DFT results

## PtAl (space group C2/m)
r2SCAN results
ε′(633 nm): 8.7
absorptive part ε2 of the complex permittivity for 633 nm light: 16

## Ru₅Zn₂B₄ (space group Pbam)
r2SCAN results
ε′(633 nm): 9.6
absorptive part ε2 of the complex permittivity for 633 nm light: 23

## Y₃Pd₂Zn (space group P4/mmm)
r2SCAN results
ε′(633 nm): -6.2
absorptive part ε2 of the complex permittivity for 633 nm light: 11

## HfPd₇Ga₂ (space group I4/mmm)
r2SCAN results
ε′(633 nm): 3.1
absorptive part ε2 of the complex permittivity for 633 nm light: 31